{"formula": "Pt6ZnSb", "sg": "Fm-3m", "xc": "GGA-PBEsol", "conventional cell volume (Z = 4) [Å³]": 492.8, "volume per atom [Å³]": 15.40}
{"formula": "Hf2WSn3", "sg": "R-3m", "xc": "DFT-LDA", "conventional cell volume (hexagonal axes) [Å³]": 362.7, "number of atoms in the cell": 18}
{"formula": "trigonal AuCu₂In₃", "sg": "No. 164", "xc": "PET-OMat-S (machine-learned potential)", "conventional cell volume [Å³]": 248.1, "number of atoms in the cell": 12}
{"formula": "Ga4B3Sb7", "sg": "R3", "xc": "GGA-PBEsol", "conventional cell volume (hexagonal axes) [Å³]": 983.3, "number of atoms in the cell": 42}
{"formula": "tetragonal Mn₆Ga₂C", "sg": "No. 123", "xc": "r²SCAN", "conventional cell volume [Å³]": 119.4, "number of formula units Z": 1}
{"formula": "alpha-Sr₂VO₄", "sg": "No. 139", "xc": "r²SCAN", "conventional cell volume [Å³]": 183.8, "number of atoms in the cell": 14}
{"formula": "orthorhombic AuGeNbO₅", "sg": "No. 61", "xc": "r²SCAN", "conventional cell volume (64 atoms) [Å³]": 732.8, "volume per atom [Å³]": 11.45}
{"formula": "monoclinic Pd₄Au₂Cu₅", "sg": "No. 12", "xc": "r²SCAN+SOC", "conventional cell volume [Å³]": 305.5, "number of atoms in the cell": 22}
{"formula": "orthorhombic CsGaMnO₄", "sg": "No. 44", "xc": "PBE+U", "conventional cell volume [Å³]": 540.1, "number of formula units Z": 4, "volume per atom [Å³]": 19.29}
{"formula": "YAg2", "sg": "I4/mmm", "xc": "MS2", "conventional cell volume (Z = 2) [Å³]": 125.3, "volume per atom [Å³]": 20.88}
{"formula": "hexagonal Ag₄Pd₂GaAl", "sg": "No. 187", "xc": "SevenNet-l3i5 (machine-learned potential)", "conventional cell volume [Å³]": 141.2, "number of atoms in the cell": 8}
{"formula": "CuAu-ordered InGaP₂", "sg": "No. 115", "xc": "LAK", "conventional cell volume [Å³]": 94.98, "number of atoms in the cell": 4}
{"formula": "trigonal Hg₂STe", "sg": "No. 156", "xc": "SevenNet-0 (machine-learned potential)", "conventional cell volume [Å³]": 128.1, "number of atoms in the cell": 4}
{"formula": "orthorhombic In₄AsSb₃", "sg": "No. 25", "xc": "r²SCAN+D4", "conventional cell volume [Å³]": 265.0, "number of formula units Z": 1}
{"formula": "monoclinic C₁₂H₁₆ZnN₂S₈", "sg": "No. 12", "xc": "r²SCAN+D3(BJ)", "conventional cell volume [Å³]": 1027, "number of atoms in the cell": 78}
{"formula": "orthorhombic Ag₂ICl₂", "sg": "No. 71", "xc": "HSE06+D3", "conventional cell volume (10 atoms) [Å³]": 252.8}
{"formula": "orthorhombic YMgIr", "sg": "No. 62", "xc": "r²SCAN", "conventional cell volume (Z = 4) [Å³]": 245.3, "volume per atom [Å³]": 20.44}
{"formula": "Ti4InN2S", "sg": "P-6m2", "xc": "SevenNet-l3i5 (machine-learned potential)", "conventional cell volume [Å³]": 107.6, "number of formula units Z": 1}
{"formula": "tetragonal CaY₅Mg₄", "sg": "No. 123", "xc": "r²SCAN", "conventional cell volume (10 atoms) [Å³]": 297.2, "volume per atom [Å³]": 29.72}
{"formula": "rhombohedral Be₄SnS₄", "sg": "No. 166", "xc": "r²SCAN+rVV10", "conventional cell volume (hexagonal axes) [Å³]": 1726, "number of formula units Z": 12}
{"formula": "hexagonal ZrWGe", "sg": "No. 189", "xc": "r²SCAN", "conventional cell volume (Z = 3) [Å³]": 156.7, "volume per atom [Å³]": 17.41}
{"formula": "tetragonal CaGeH", "sg": "No. 129", "xc": "r²SCAN", "conventional cell volume (6 atoms) [Å³]": 103.0}
{"formula": "tetragonal Cu₂HgPbS₄", "sg": "No. 121", "xc": "GGA-PBEsol", "conventional cell volume [Å³]": 346.2, "number of atoms in the cell": 16, "volume per atom [Å³]": 21.64}
{"formula": "Tl2Ca8O9", "sg": "R-3m", "xc": "r²SCAN", "conventional cell volume (hexagonal axes, Z = 3) [Å³]": 872.1}
{"formula": "tetragonal PtNi₂CuAl₄", "sg": "No. 99", "xc": "r²SCAN+rVV10", "conventional cell volume [Å³]": 100.9, "number of formula units Z": 1}
{"formula": "rhombohedral LaGaTe₂", "sg": "No. 166", "xc": "HSE06+D3", "conventional cell volume (hexagonal axes) [Å³]": 406.9, "number of atoms in the cell": 12, "volume per atom [Å³]": 33.91}
{"formula": "monoclinic Rb₂Zn₂O₃", "sg": "No. 12", "xc": "vdW-DF3-opt2", "conventional cell volume [Å³]": 228.9, "number of formula units Z": 2, "volume per atom [Å³]": 16.35}
{"formula": "chalcopyrite BeSiAs2", "sg": "I-42d", "xc": "GGA-PBEsol", "conventional cell volume (16 atoms) [Å³]": 301.2}
{"formula": "Li3V3NbO8", "sg": "R-3m", "xc": "GGA-PBE", "remark": "not the ground state", "conventional cell volume (hexagonal axes) [Å³]": 454.8, "number of atoms in the cell": 45}
{"formula": "hexagonal RbAgIn₂O₄", "sg": "No. 187", "xc": "r²SCAN", "conventional cell volume [Å³]": 121.1, "number of formula units Z": 1}
{"formula": "monoclinic BaBi₂O₄", "sg": "No. 12", "xc": "r²SCAN+rVV10", "conventional cell volume [Å³]": 527.2, "number of formula units Z": 4}
{"formula": "monoclinic Sr₂Au₃Hg", "sg": "No. 8", "xc": "r²SCAN", "conventional cell volume [Å³]": 306.5, "number of formula units Z": 2}